DFT results

At the r2SCAN meta-GGA level, Y₂C (diyttrium carbide) (R-3m) (+1.5% [0001] uniaxial strain) shows a lowest optical phonon frequency at Γ (imaginary shown as negative) of 128.7 cm-1. At the r2SCAN meta-GGA level, PaTiTc₂ (Fm-3m) shows an enthalpy of formation of -0.36 eV/atom. According to r2SCAN meta-GGA, C14 TaCo₂ (P6₃/mmc) has a ρ of 12.89 g/cm³, an E_hull (compound itself excluded from the hull) of 38 meV per atom, an E_coh per atom of 5.90 eV/atom and a DOS at the Fermi level of 1.11 per eV per atom. Experimentally, TaCo2 (α, MgZn2 type, P63/mmc) has a density of 12.73 g/cm³ (X-ray density, X-ray diffraction). At the DFT-LDA level, CuAgAl2S4 (I-4) shows a bulk elastic modulus of 88 GPa. According to HSE06 hybrid DFT, Cs₃Na₂Cl₅ (P4/mmm) has a calculated direct band gap of 5.84 eV. At the GGA-PBEsol level, AgHgS (Cmcm) shows a lowest optical phonon frequency at Γ (imaginary shown as negative) of -45.43 cm-1. At the GGA-PBEsol level, Ir₂RhPt (I4/mmm) shows a lowest optical phonon frequency at Γ (imaginary shown as negative) of 133.3 cm-1, a phonon-limited in-plane resistivity ρab at 300 K of 7.087 uOhm cm, a ρph(300 K) along c of 7.333 uOhm cm, an electron-phonon coupling strength λ of 0.434 and a mean free path le of conduction electrons at 300 K of 6.157 nm. According to r2SCAN meta-GGA, perovskite HoTiO₃ (remark: 4f moments left out) has a largest local moment of 0.65 μ_B, a volume magnetization μ0M of 0.21 T and an E(lowest non-FM order) − E(FM) of 10 meV per magnetic atom. Experimentally, HoTiO3 (Pnma) has an ordered moment of 8.1 μB (for Ho, neutron diffraction). At the GGA-PBEsol level, Ca₂IrAl (R3m) shows an ωln of 6.0 meV, a λL (clean limit) of 67 nm, a ξ0 (clean limit) of 1204 nm and an electron–phonon coupling constant times mean square phonon energy of 80 meV². According to r2SCAN+rVV10, ScNbN₂Br₂ (P2/c) has a total magnetic moment per atom of 0.00 Bohr magnetons per atom. According to r2SCAN, for the best-conducting or the mean polarisation, NaB₂P₂ (P-3m1) has a photon energy at which the imaginary part of the interband dielectric function reaches 1 (highest-conductivity polarization or polarization average) of 1.25 eV and a lowest plasmon resonance energy (max-conductivity or avg. polarization) of 1.08 eV. According to r2SCAN meta-GGA, CuInSi₂SbAs₃ (P1) has a ρ of 5.09 g/cm³, an E_hull (compound itself excluded from the hull) of 57 meV per atom and an E_coh per atom of 3.46 eV/atom.